DFT results

r2SCAN+U+rVV10 run on SnCrTlCl6 [P312, trigonal] finished: E_above_hull = 74 meV/atom, ρ_calc = 3.70 g/cm3, E_form (SOC) = -1.196 eV/atom
DFT-r2SCAN run on CuBiCsF6 [P1, triclinic] finished: E_above_hull = 64 meV/atom, cohesive energy Ec = 3.76 eV/atom, ρ_calc = 4.91 g/cm3, E_form (SOC) = -2.351 eV/atom
DFT-r2SCAN run on TmKSiS4 [P21, monoclinic] (remark: 4f levels left out) finished: E_above_hull = 0.0 meV/atom, ρ_calc = 3.55 g/cm3
r2SCAN+rVV10 run on U2Li3KSe6 [C2/m, monoclinic] finished: E_above_hull = 74 meV/atom, cohesive energy Ec = 4.29 eV/atom, ρ_calc = 5.49 g/cm3, E_form (SOC) = -1.457 eV/atom
r2SCAN+rVV10 run on LuLiP2S6 [C2/c, monoclinic] finished: E_above_hull = 0.0 meV/atom, cohesive energy Ec = 4.21 eV/atom, ρ_calc = 3.23 g/cm3
DFT-r2SCAN run on Sc2Gd2BaO7 [P42/mnm, tetragonal] finished: E_above_hull = 0.0 meV/atom, cohesive energy Ec = 6.84 eV/atom, ρ_calc = 6.53 g/cm3
r2SCAN+rVV10 run on KCaBr3 [Cmcm] finished: E_above_hull = 0.0 meV/atom, cohesive energy Ec = 3.72 eV/atom, ρ_calc = 3.37 g/cm3
r2SCAN+U+rVV10 run on VInMgCl6 [C2, monoclinic] finished: E_above_hull = 97 meV/atom, ρ_calc = 2.83 g/cm3
DFT-r2SCAN run on Si (silicon) [P21/m, monoclinic] finished: E_above_hull = 94 meV/atom, cohesive energy Ec = 4.57 eV/atom, ρ_calc = 2.25 g/cm3 [experiment: Si (Fd-3m): cohesive energy 456 kJ/mol (heat of atomization), density 2.33 g/cm³ (bulk)]
r2SCAN+rVV10 run on V3NbO10 [P-4m2, tetragonal] finished: E_above_hull = 98 meV/atom, cohesive energy Ec = 6.10 eV/atom, ρ_calc = 3.75 g/cm3
r2SCAN+U run on NpK2CsO4 [C2/m, monoclinic] finished: E_above_hull = 31 meV/atom, ρ_calc = 5.27 g/cm3
DFT-r2SCAN run on AlTi4Se4S4 [F-43m] finished: E_above_hull = 12 meV/atom, cohesive energy Ec = 4.82 eV/atom, ρ_calc = 3.96 g/cm3